We ran r²SCAN+rVV10 with HSE06 band edges on Sb2Te3 on InSe (remark: this method failed a lab check: barrier for holes) and found that its VBM of InSe relative to Sb2Te3 is -1.209 eV. We ran DFT-r2SCAN on Cu3Ni in R-3m and found that its lowest optical-branch frequency at the BZ center (negative for an imaginary mode) is 24.35 cm-1. We ran r²SCAN+U on CrLa2CaO6 in P-1 and found that its per-atom electron population of the occupied La(5d) states is 1.2, its band center ε_5d − E_VBM of occupied La states is -2.77 eV, its per-atom electron population of the occupied La(4f) states is 0.2, its band center ε_4f − E_VBM of occupied La states is -1.94 eV, its per-atom electron population of the occupied Cr(3d) states is 3.9 and its band center ε_3d − E_VBM of occupied Cr states is -2.88 eV. We ran r²SCAN+rVV10 with HSE06 band edges on ML HfS2 contacted by Tl (0001) (remark: this method failed a lab check: a barrier's change between two contacts, against spectra) and found that its Ec − EF at the interface is 0.239 eV and its EF − Ev at the interface is 1.815 eV. When stibivanite (VSb2O5) in C2/c (at 600 K) is calculated with r²SCAN+U, the frequency below which phonons contribute 50% of κL is 47 cm-1 and the frequency below which phonons contribute 90% of κL is 369 cm-1. When a Ga interstitial defect in Pt3Ni7 in Pmm2 is calculated with DFT-r2SCAN, the M_tot(host cell + one Ga atom) − M_tot(host cell) is -0.57 Bohr magnetons. We ran PBEsol+U on Cd3MgSTe3 in R3m and found that its mean atomic volume is 32 A^3/atom. We ran DFT-r2SCAN on Sr2MgAg3Sn4 in P-4m2 and found that its bulk modulus B0 is 53 GPa.